1. La₃Ga₅HfO₁₄ (space group #150), CB electrons: HSE06+SOC Seebeck coefficient at 300 K (doping 1e+18 per cm³) -379 μV/K, Seebeck coefficient at 300 K (doping 1e+19 per cm³) -191 μV/K, Seebeck coefficient at 300 K (doping 1e+20 per cm³) -58 μV/K
2. red copper oxide (space group #74), p-type transport: r2SCAN+SOC (remark: The undoped crystal's own electrons and holes change the coefficient by 10 μV/K or more up to 10²⁰ per cm³ at 300 K, up to 10²¹ at 600 K and up to 10²¹ at 900 K, and the second set's often at heavier doping and lower temperature too. Those values, of which some even have their sign reversed, hang on the overlap, and on giving electrons and holes the same relaxation time. r2SCAN can close a real gap. HSE06 gives these bands a gap of 0.80 eV) Seebeck coefficient at 300 K (doping 1e+18 per cm³) -58 μV/K, Seebeck coefficient at 300 K (doping 1e+19 per cm³) -40 μV/K, Seebeck coefficient at 300 K (doping 1e+20 per cm³) 139 μV/K, Seebeck coefficient at 300 K (doping 1e+21 per cm³) 125 μV/K